DFT results

| crystal | symmetry | theory | r²SCAN band gap including spin–orbit coupling [eV] |
|---|---|---|---|
| tetragonal Cu₂LiAsS₄ | #121 | r²SCAN with spin-orbit coupling | 0.81 |